Computed values

BiCoSe (Pmn2_1)
functional: DFT (r2SCAN)
states at the Fermi level: 0.18 per eV per atom

Mg6Ir5In (Cmmm)
functional: DFT (r2SCAN)
states at the Fermi level: 0.29 per eV per atom

TaNbPdPt (P4mm)
functional: DFT (r2SCAN)
states at the Fermi level: 0.55 per eV per atom

Mg3AgAu6 (P21/m)
functional: DFT (r2SCAN)
states at the Fermi level: 0.26 per eV per atom

Hf5PdZn4 (P4/mmm)
functional: DFT (r2SCAN)
states at the Fermi level: 0.43 per eV per atom

Yb (P63/mmc)
functional: DFT (r2SCAN)
states at the Fermi level: 1.11 per eV per atom

Ba3Zn2Bi4 (C2/m)
functional: r2SCAN+rVV10
states at the Fermi level: 0.16 per eV per atom

La2Rh3Sn (R-3m)
functional: DFT (r2SCAN)
states at the Fermi level: 0.50 per eV per atom

MgTiPtGa (F-43m)
functional: DFT (r2SCAN)
states at the Fermi level: 0.49 per eV per atom

Ni2CoSb (P4/mmm)
functional: DFT (r2SCAN)
states at the Fermi level: 0.31 per eV per atom

LaInGe (Cmcm)
functional: DFT (r2SCAN)
states at the Fermi level: 0.36 per eV per atom

YSnS (P4/nmm)
functional: DFT (r2SCAN)
states at the Fermi level: 0.36 per eV per atom